DFT results

Within r2SCAN+U+rVV10, K4Ti4OBr12 [C2/m] is found to have a formation energy relative to the convex hull of 0.0 meV/atom and a ρ of 3.63 g/cm3.

The (100) surface of K3SbSe3 [P213] (ending in Se over 2 K, from the bulk band edges) was studied in r2SCAN+rVV10, where its surface electron affinity equals 1.8 eV.

CaMg₃Zn₈ [P3m1, #156] was studied in r2SCAN, where its absorptive part of the interband relative permittivity at 0.5 eV equals 127, its absorptive part of the interband relative permittivity at 0.75 eV equals 96, its absorptive part of the interband relative permittivity at 1 eV equals 58, its absorptive part of the interband relative permittivity at 1.25 eV equals 52, its absorptive part of the interband relative permittivity at 1.5 eV equals 42 and its absorptive part of the interband relative permittivity at 2 eV equals 28.

Within r2SCAN, natrolite (Na₂Al₂Si₃O₁₀·2H₂O) is found to have a largest longitudinal component of the piezoelectric stress tensor in any direction of 0.27 C/m², a largest longitudinal piezoelectric modulus d of 5.0 pC/N, a maximum shear piezoelectric response d_shear of 9.5 pC/N, an absolute value of the hydrostatic piezoelectric charge coefficient of 0.2 pC/N, a max. longitudinal piezo voltage constant g of 116 mV m/N and a max. coupling kt² of 2.0 %.

Ba₇Sn₃O₂ [Cmmm, #65] was studied in r2SCAN, where its volume equals 34 Å³ per atom.

Within r2SCAN, half-Heusler MgNiSb [F-43m, #216] is found to have an intraband plasma frequency Ωp of 5.9 eV, an RMS Fermi speed of 0.72 ×10⁶ m/s, an Allen–Dynes logarithmically averaged phonon energy of 18 meV, an Allen–Dynes root-mean-square phonon frequency ω2 of 20 meV, an electron-phonon coupling constant λ times mean square phonon energy of 110 meV² and a phonon energy at which the cumulative electron-phonon coupling λ(ω) reaches half its total of 19 meV.

the P-1 In₄Sn₃O₁₂(001)/P2₁2₁2₁ BeO₂H₂(101) interface was studied in r2SCAN+rVV10, where its work of separation equals 1.02 J m⁻², its shortest nearest-neighbour distance across the interface equals 1.60 Å and its interface dipole equals 0.37 eV.

ScZr₅Zn₄ [P4/mmm, #123] was studied in r2SCAN, where its site-resolved magnetic moment (Sc) equals 0.20 μB.

Within r2SCAN, Ba₄GaSn [P-1, #2] is found to have a DOS at EF of 0.34 per eV per atom.

Neutral antisite aluminum on the scandium sublattice (site 1 of 3) in ordered Sc₀.₅Al₀.₅N [P4mm, #99] (48-atom cell) was studied in r2SCAN, where its mean outward relaxation of the nearest neighbours around the defect equals -0.080 Å and its maximum displacement of a host atom from its unrelaxed position equals 0.116 Å.

YAlSn [Cmcm, #63] was studied in r2SCAN, where its density of states at the Fermi level with spin-orbit coupling equals 0.33 per eV per atom.

Within r2SCAN, YAgAu [I4mm, #107] is found to have a principal EFG component Vzz at the Y site of 0.39 ×10²¹ V/m², an electric field gradient asymmetry η at the yttrium nucleus of 0.00, a principal EFG component Vzz at the Ag site of -2.14 ×10²¹ V/m² and an electric field gradient asymmetry η at the silver nucleus of 0.00.

Within r2SCAN, Ba₃MgTe₂O₉ [P-3m1, #164] is found to have a single-crystal elastic constant C11 of 221 GPa, a single-crystal elastic constant C12 of 76.2 GPa, a single-crystal elastic constant C13 of 68.5 GPa, a single-crystal elastic constant C33 of 240 GPa, a single-crystal elastic constant C44 of 68.4 GPa and a single-crystal elastic constant C14 of 12.6 GPa.

Within r2SCAN+U shifted to the HSE06 gap, AlCrWO₆ [P-31c, #163] is found to have a n∞ of 2.27, an electronic dielectric constant of 5.14, an optical constant n at 589 nm of 2.36, a long-wavelength birefringence of 0.048, an optical birefringence at 589 nm of 0.037 and an Abbe number of 17.

Within HSE06+SOC, free carriers (electrons) in Ba₂CuScO₄ [P4/mmm, #123] is found to have a Seebeck coefficient S at T = 900 K and doping concentration 1e+18 cm⁻³ of -746 μV K⁻¹, a Seebeck coefficient S at T = 900 K and doping concentration 1e+19 cm⁻³ of -548 μV K⁻¹, a Seebeck coefficient S at T = 900 K and doping concentration 1e+20 cm⁻³ of -351 μV K⁻¹ and a Seebeck coefficient S at T = 900 K and doping concentration 1e+21 cm⁻³ of -163 μV K⁻¹.

Within r2SCAN with HSE06 band edges, F on S's site in MgS [F-43m] is found to have a ZPL (h⁺ capture at q = 0) of 3.59 eV, an average phonon energy for hole capture in charge state 0 of 35 meV and a PL peak position for radiative hole capture by the 0 charge state of 2.71 eV.